compound & symmetry & theory & result \\
\hline
La6Bi3SbSe2 & C2/m & r2SCAN+rVV10 & energy above the hull (EAH) 12 meV atom⁻¹; atomisation energy per atom 5.09 eV per atom; electronic density of states at the Fermi level N(E_F) 0.38 per eV per atom; unenhanced Sommerfeld coefficient γ 10.8 mJ/(mol K²); crystal density 7.23 g/cm^3; spin-orbit-corrected formation energy per atom -1.649 eV per atom \\
ZrNbAl4 & F-43m & PBEsol+DMFT & Sommerfeld parameter γ 5.322 mJ/(mol K²) \\